{"compound": "Sc2ZrCo3", "space_group": "P-3m1", "method": "DFT-r2SCAN", "calculated bandgap [eV]": 0.00}
{"compound": "SrAg2SeS", "space_group": "I4cm", "method": "DFT-HSE06", "calculated bandgap [eV]": 1.79}